Calculated properties

crystal	functional	remark	result	observed
monolayer BiOI on Nb(110)	r²SCAN+rVV10 with HSE06 band edges	the sheet didn't stay whole; this method failed a lab check: a barrier's change between two contacts, against spectra	φBp 2.71 eV	-
crystalline Hf on an a-Al2O3 substrate	r²SCAN with HSE06 band edges	a learned potential made the glass; doubtful	φBp 4.625 eV	-
PbTi on amorphous ZrO2	r²SCAN with HSE06 band edges	a learned potential made the glass; doubtful	φBp 4.022 eV	-
P4/mbm YB4(100) on Pnma BiCuS2(100)	r²SCAN+rVV10 with HSE06 band edges	this method failed a lab check: a barrier's change between two metals on one substrate	φBp 1.17 eV	-
a-Ti0.5Zr0.5O1.45N0.36–GaN interface	r²SCAN with hybrid band edges	a learned potential made the glass	valence-edge offset (barrier for holes) -0.105 eV	-
Sn(110) deposited on Bi2In4S9(001)	r²SCAN+rVV10 with HSE06 band edges	this method failed a lab check: a barrier's change between two metals on one substrate	φBp 1.64 eV	-
crystalline Re3W on amorphous HfO2 with 4.5 O/nm² between them	r²SCAN with HSE06 band edges	a learned potential made the glass; doubtful	φBp 3.457 eV	-
a-Al0.5Ga0.5O1.09N0.27–4H-SiC interface	r²SCAN with hybrid band edges	a learned potential made the glass	valence-edge offset (barrier for holes) 2.133 eV	-
a-Zr0.7Ti0.3O1.45N0.36–4H-SiC interface	r²SCAN with hybrid band edges	a learned potential made the glass	valence-edge offset (barrier for holes) 1.196 eV	-
crystalline TiN on an a-HfO2 substrate	r²SCAN with HSE06 band edges	a learned potential made the glass; doubtful	φBp 4.382 eV	TiN on HfO2 (monoclinic): Schottky barrier for holes = 3.7 eV (film, insulator valence band maximum below TiN Fermi level, synchrotron valence band photoemission)
monolayer BiOBr contacted by Os(10-10)	r²SCAN+rVV10 with HSE06 band edges	this method failed a lab check: a barrier's change between two contacts, against spectra	φBp 3.483 eV	-
a-Nb0.6Si0.4O2.3–4H-SiC interface	r²SCAN with hybrid band edges	a learned potential made the glass	valence-edge offset (barrier for holes) 2.658 eV	-
amorphous Nb0.7Ta0.3O2.14N0.24 on 4H-SiC	r²SCAN with hybrid band edges	a learned potential made the glass	valence-edge offset (barrier for holes) 1.557 eV	-
crystalline TaZrC2 on an a-HfO2 substrate, interfacial oxygen 4.5 nm⁻²	r²SCAN with HSE06 band edges	a learned potential made the glass; doubtful	φBp 4.386 eV	-
largely disordered BeSr on an a-Al2O3 substrate, interfacial oxygen 7 nm⁻²	r²SCAN with HSE06 band edges	a learned potential made the glass; doubtful	φBp 5.406 eV	-
Pm-3m LaPd3(100) on Pnma BiCuS2(001)	r²SCAN+rVV10 with HSE06 band edges	this method failed a lab check: a barrier's change between two metals on one substrate	φBp 1.18 eV	-